Task: estimate the r²SCAN result for Al2TiO5 (aluminum titanium oxide) (#36).
Answer: static dielectric constant ε0 14.5

Task: estimate the r2SCAN+rVV10 shifted to the HSE06 gap result for Ba6As2PN (#14).
Answer: calculated excess of the optical onset over the energy gap 0.55 eV, energy at which direct absorption first reaches 10 per micrometre 2.21 eV, direct contribution to the absorption coefficient at 589 nm 5.5 per μm and ideal solar cell efficiency η (thickness L = 0.5 μm, direct absorption) 21.9 %

Q: What does r2SCAN+rVV10 give for K2NaSnAs2 (Ibam)?
A: The real part ε1 of the complex permittivity for 633 nm light is 6.5 and the imaginary dielectric function ε2(633 nm) is 10.

Q: What does r²SCAN give for the (001) facet of ordered BeSnAs1.5P0.5 (#5) (terminated by As over Sn and, on the other side, terminated by Sn over As)?
A: The averaged surface energy E_surf is 1.17 J m⁻² and the average tensile surface stress (τ11 + τ22)/2 is 1.5 N/m.

Task: estimate the PBEsol result for the Ti-Ag-Cu compound TiAgCu (#107).
Answer: DOS near EF (about ±0.2 eV) 0.631 states/eV per atom, average vF 2.170 10⁵ m/s, spin polarization near EF -2.58 %, C11 155.1 GPa, C12 159.6 GPa and C13 111.5 GPa

Task: estimate the PBEsol result for Au2CrO2 (gold chromium oxide) (#164).
Answer: net spin moment 0.54 μ_B/atom

Q: What does M11 give for thortveitite-type Sc2Ge2O7 (#12)?
A: The calculated VBM–CBM gap is 11.98 eV.

Q: What does r2SCAN+U give for Zn2FeRh3O8 (zinc iron rhodium oxide) (#166) (at 600 K)?
A: The phonon thermal conductivity is 14 W m⁻¹ K⁻¹, the phonon thermal conductivity of the isotopically pure crystal is 14 W m⁻¹ K⁻¹, the lattice thermal conductivity κL for 100 nm grains is 8.1 W m⁻¹ K⁻¹, the lattice contribution to the thermal diffusivity is 4.0 mm²/s, the CV is 3.50 MJ/(m³ K) and the specific-heat-weighted anharmonic phonon linewidth in percent of frequency is 1.7.

Q: What does PBEsol give for a neutral Ga antisite on the Sb site (Ga_Sb) (site 3 of 4) in Ga3Al3As2Sb4 (#6) (24-atom cell, from the pure elements)?
A: The ΔEf is 1.53 eV.

Q: What does r2SCAN+rVV10 give for Ba5P2O (#62)?
A: The cell volume per atom is 37.3 Å³ per atom.

Q: What does HSE06 give for CsPrCoS3 (cesium praseodymium cobalt sulfide) (#63) (remark: 4f levels left out)?
A: The calculated VBM–CBM gap is 2.34 eV.

Task: estimate the HSE06 result for HfW2Be2C4 (hafnium tungsten beryllium carbide) (#164).
Answer: net spin moment 0.00 μ_B/atom

Q: What does HSE06 + spin-orbit coupling give for mobile electrons in Bi3InSn2Se8 (bismuth indium tin selenide) (#12)?
A: The thermoelectric power at 900 K and a carrier density of 1e+18 cm⁻³ is -84 μV/K, the thermoelectric power at 900 K and a carrier density of 1e+19 cm⁻³ is -91 μV/K and the thermoelectric power at 900 K and a carrier density of 1e+20 cm⁻³ is -76 μV/K.

Task: estimate the r²SCAN result for MgHf2O5 (magnesium hafnium oxide) (#63) (at 300 K).
Answer: κL along a in a single 100 nm grain 7.3 W m⁻¹ K⁻¹, intragrain lattice thermal conductivity along b for a grain size of 100 nm 4.4 W m⁻¹ K⁻¹ and phonon thermal conductivity in the c direction inside one 100 nm grain 4.7 W m⁻¹ K⁻¹

Task: estimate the HSE06 result for CsLiSbCl6 (P312).
Answer: size of the largest magnetic moment inside any antimony atomic sphere 0.19 μ_B and size of the largest magnetic moment inside any chlorine atomic sphere 0.11 μ_B

Task: estimate the r²SCAN result for V4AuC3 (vanadium gold carbide) (#194).
Answer: electronic DOS at the Fermi energy 0.56 per eV per atom